Simulation summary

r2SCAN+rVV10 shifted to the HSE06 gap run on Al2Br6I2Pb in C2/m, #12 finished: refractive index along the b axis at 589 nm = 1.91, refractive index (589 nm, 8° from c) = 1.99, principal refractive index at 589 nm (axis close to the bc-plane normal) = 2.06
r2SCAN+rVV10 run on CaCl6NaNp in P-31c, #163 finished: VB1–VB2 splitting in the spin channel of the VBM = 0.00 eV, energy spacing ΔE between the α- and β-spin valence-band tops = 2.54 eV
r2SCAN0+SOC run on In2MgS3Se in P1, #1, +3.6% strain along the [100] axis, no transverse cell relaxation finished: calculated minimum direct band gap = 3.581 eV
r2SCAN+rVV10 run on GaInMgSe4 in I-4, #82 finished: bulk elastic modulus = 36 GPa